AlGaSb$_{2}$(001)/Gd$_{3}$Si$_{5}$ interface
functional: DFT (r2SCAN)
interface energy: 0.374 J/m2

PdSCl$_{2}$ in P$\bar{1}$
functional: hybrid DFT (HSE06)
computed lowest direct bandgap: 2.62 eV
computed electronic band gap E$_{g}$ with SOC included: 2.54 eV

PtGe in C2/m
functional: DFT (r2SCAN)
CIELAB lightness: 79
a* coordinate in CIELAB color space: 2
b* value: 2
C* (CIELAB color): 3

Ba2SiTe4 in P21/m, (10-1) surface, ending in Ba over Te
functional: r²SCAN+rVV10
specific surface energy: 0.30 J/m2

MgCd$_{5}$Te$_{6}$ in R3, neutral cadmium-site vacancy (site 3 of 3), 24-atom cell, μ$_{i}$ = μ$_{i}$(pure element)
functional: DFT (PBEsol)
energy of formation: 2.73 eV

Cd2SnPbGe2P2As2 in P1, -1.6% biaxial strain in the (100) plane
functional: MACE-MPA-0 (machine-learned potential)
lowest zone-centre optic mode frequency (negative when imaginary): 26.92 cm-1

Ca$_{2}$Ag$_{3}$ in P$\bar{3}$m1
functional: DFT (PBEsol)
mean atomic volume: 25.4 A^3/atom

Ta$_{3}$W$_{2}$Mo$_{3}$ in Pmmm, under biaxial strain of +2% in the (001) plane
functional: rev-vdW-DF2
DOS near E$_{F}$ (about ±0.2 eV): 0.529 states/eV per atom
ΔE vs. the undeformed cell: 18.70 meV atom⁻¹
mean biaxial stress (tension positive): 9.098 GPa

CaMn$_{3}$V$_{4}$O$_{12}$ in C2/m
functional: r²SCAN+U
μ$_{0M}$: 1.09 T
Fermi-level spin polarization: 100 %

tetragonal SrSnO3 in I4/mcm, interstitial H
functional: hybrid DFT (HSE06)
trap level E$_{t}$ − E$_{v}$ (+/0): 3.47 eV
trap depth E$_{c}$ − E$_{t}$ (+/0): 0.01 eV

CuSn$_{2}$ in Pnnm
functional: MACE-MPA-0 (machine-learned potential)
remark: doubtful: it relaxed to a cell whose proportions differ from the given one's by over 8%
mean atomic volume: 23.3 A^3/atom

RbTaWO$_{6}$ in Ima2
functional: DFT (r2SCAN)
F$_{vib}$(50 K): 64 meV atom⁻¹
F$_{vib}$(100 K): 61 meV atom⁻¹
F$_{vib}$(200 K): 47 meV atom⁻¹
F$_{vib}$(298 K): 26 meV atom⁻¹
F$_{vib}$(600 K): -75 meV atom⁻¹
F$_{vib}$(1000 K): -264 meV atom⁻¹

Zn$_{4}$SeTe$_{2}$S in Cm, uniaxial ε_[001] = +1.6%, ε$_{⊥}$ = 0
functional: DFT (r2SCAN)
m$_{h}$* (harmonic average over directions): 0.322 m0
ΔE vs. the undeformed cell: 1.671 meV atom⁻¹
uniaxial stress (tension positive): 1.452 GPa

Ca$_{3}$Mn$_{2}$O$_{7}$ in Cmcm
functional: r²SCAN+U
electron mass parallel to the b-axis: 0.34 m0
electron mass parallel to the c-axis: 0.41 m0

ZrVO in P4/nmm
functional: DFT (r2SCAN)
remark: the magnetic order is undecided
magnetic moment: 0.00 Bohr magnetons per atom

Zr$_{2}$RuPt$_{3}$Si$_{4}$ in P$\bar{4}$m2
functional: DFT (r2SCAN)
Pt–Si nearest-neighbor distance: 2.36 Å
Ru–Si nearest-neighbor distance: 2.41 Å
Zr–Si nearest-neighbor distance: 2.91 Å